Computed values

BaAg$_3$In$_2$ in P6/mmm, No. 191
functional: DFT (r2SCAN)
hyperbolic spectral bandwidth Δ(ħω): 0.00 eV
average imaginary part of the interband relative permittivity (800–2500 nm): 31

Mg4PdCu3 in P4/mmm
functional: DFT (r2SCAN)
hyperbolic spectral bandwidth Δ(ħω): 0.00 eV
average imaginary part of the interband relative permittivity (800–2500 nm): 21

Zr$_4$InSi in P4/mcc, No. 124
functional: DFT (r2SCAN)
hyperbolic spectral bandwidth Δ(ħω): 0.00 eV
average imaginary part of the interband relative permittivity (800–2500 nm): 34

YSn$_2$ in Cmmm, No. 65
functional: DFT (r2SCAN)
hyperbolic spectral bandwidth Δ(ħω): 0.00 eV
average imaginary part of the interband relative permittivity (800–2500 nm): 43

ScZrCS in P$\bar{6}$m2, No. 187
functional: DFT (r2SCAN)
hyperbolic spectral bandwidth Δ(ħω): 0.47 eV
average imaginary part of the interband relative permittivity (800–2500 nm): 3.5

Ba$_3$Au$_2$In$_3$ in Cmcm, No. 63
functional: DFT (r2SCAN)
hyperbolic spectral bandwidth Δ(ħω): 0.00 eV
average imaginary part of the interband relative permittivity (800–2500 nm): 28

Ca$_4$Mg$_3$ in P6/mmm, No. 191
functional: DFT (r2SCAN)
hyperbolic spectral bandwidth Δ(ħω): 0.00 eV
average imaginary part of the interband relative permittivity (800–2500 nm): 22

Ca2Pt4Al3Si in P-4m2
functional: DFT (r2SCAN)
hyperbolic spectral bandwidth Δ(ħω): 0.00 eV
average imaginary part of the interband relative permittivity (800–2500 nm): 50

La$_2$Pt$_4$Ga$_3$Sn in P$\bar{4}$m2, No. 115
functional: DFT (r2SCAN)
hyperbolic spectral bandwidth Δ(ħω): 0.00 eV
average imaginary part of the interband relative permittivity (800–2500 nm): 42

TaNb3Ru2 in Cmmm
functional: DFT (r2SCAN)
hyperbolic spectral bandwidth Δ(ħω): 0.00 eV
average imaginary part of the interband relative permittivity (800–2500 nm): 59

Ta3V2W4 in P-3m1
functional: DFT (r2SCAN)
hyperbolic spectral bandwidth Δ(ħω): 0.00 eV
average imaginary part of the interband relative permittivity (800–2500 nm): 33

Sc$_4$AlC$_2$Sb in P$\bar{6}$m2, No. 187
functional: DFT (r2SCAN)
hyperbolic spectral bandwidth Δ(ħω): 0.31 eV
average imaginary part of the interband relative permittivity (800–2500 nm): 23

La$_2$ZnSi in Imm2, No. 44
functional: DFT (r2SCAN)
hyperbolic spectral bandwidth Δ(ħω): 0.00 eV
average imaginary part of the interband relative permittivity (800–2500 nm): 35

MgAg$_2$Ge in P4/mmm, No. 123
functional: DFT (r2SCAN)
hyperbolic spectral bandwidth Δ(ħω): 0.00 eV
average imaginary part of the interband relative permittivity (800–2500 nm): 13

Sc$_3$RhZn$_2$ in Cmmm, No. 65
functional: DFT (r2SCAN)
hyperbolic spectral bandwidth Δ(ħω): 0.00 eV
average imaginary part of the interband relative permittivity (800–2500 nm): 27

Zr4N5 in I4/m
functional: DFT (r2SCAN)
hyperbolic spectral bandwidth Δ(ħω): 0.00 eV
average imaginary part of the interband relative permittivity (800–2500 nm): 7.4

La$_6$BiP$_2$Se$_3$ in C2/m, No. 12
functional: r2SCAN+rVV10
hyperbolic spectral bandwidth Δ(ħω): 0.00 eV
average imaginary part of the interband relative permittivity (800–2500 nm): 6.2

BaRhIn$_6$ in P4/mmm, No. 123
functional: DFT (r2SCAN)
hyperbolic spectral bandwidth Δ(ħω): 0.00 eV
average imaginary part of the interband relative permittivity (800–2500 nm): 34

Ni4CuAl3 in P4/mmm
functional: DFT (r2SCAN)
hyperbolic spectral bandwidth Δ(ħω): 0.00 eV
average imaginary part of the interband relative permittivity (800–2500 nm): 25

Mg$_2$TiZn$_6$ in P6/mmm, No. 191
functional: DFT (r2SCAN)
hyperbolic spectral bandwidth Δ(ħω): 0.00 eV
average imaginary part of the interband relative permittivity (800–2500 nm): 48

CaPdAl$_2$ in Cmcm, No. 63
functional: DFT (r2SCAN)
hyperbolic spectral bandwidth Δ(ħω): 0.00 eV
average imaginary part of the interband relative permittivity (800–2500 nm): 30

MgZrPt$_2$Zn$_2$ in P$\bar{3}$m1, No. 164
functional: DFT (r2SCAN)
hyperbolic spectral bandwidth Δ(ħω): 0.00 eV
average imaginary part of the interband relative permittivity (800–2500 nm): 33

molybdenum mononitride in P6$_3$/mmc, No. 194
functional: DFT (r2SCAN)
hyperbolic spectral bandwidth Δ(ħω): 0.00 eV
average imaginary part of the interband relative permittivity (800–2500 nm): 44

ScAu$_6$Zn$_5$ in Cmmm, No. 65
functional: DFT (r2SCAN)
hyperbolic spectral bandwidth Δ(ħω): 0.00 eV
average imaginary part of the interband relative permittivity (800–2500 nm): 55

La$_5$Al in Cmmm, No. 65
functional: DFT (r2SCAN)
hyperbolic spectral bandwidth Δ(ħω): 0.00 eV
average imaginary part of the interband relative permittivity (800–2500 nm): 62

CaPd5Bi2 in Immm
functional: DFT (r2SCAN)
hyperbolic spectral bandwidth Δ(ħω): 0.00 eV
average imaginary part of the interband relative permittivity (800–2500 nm): 39

Mg$_4$Pd$_3$Sn$_8$ in P$\bar{4}$m2, No. 115
functional: DFT (r2SCAN)
hyperbolic spectral bandwidth Δ(ħω): 0.00 eV
average imaginary part of the interband relative permittivity (800–2500 nm): 56

Ca3Pd3Cu in Cmcm
functional: DFT (r2SCAN)
hyperbolic spectral bandwidth Δ(ħω): 0.00 eV
average imaginary part of the interband relative permittivity (800–2500 nm): 27

Hf3V8W in P3m1
functional: DFT (r2SCAN)
hyperbolic spectral bandwidth Δ(ħω): 0.00 eV
average imaginary part of the interband relative permittivity (800–2500 nm): 53

TaRhAuZn in P4mm
functional: DFT (r2SCAN)
hyperbolic spectral bandwidth Δ(ħω): 0.00 eV
average imaginary part of the interband relative permittivity (800–2500 nm): 43

Sr$_2$PdCu$_4$Si$_3$ in P$\bar{4}$m2, No. 115
functional: DFT (r2SCAN)
hyperbolic spectral bandwidth Δ(ħω): 0.00 eV
average imaginary part of the interband relative permittivity (800–2500 nm): 28

V2P in P-62m
functional: DFT (r2SCAN)
hyperbolic spectral bandwidth Δ(ħω): 0.00 eV
average imaginary part of the interband relative permittivity (800–2500 nm): 57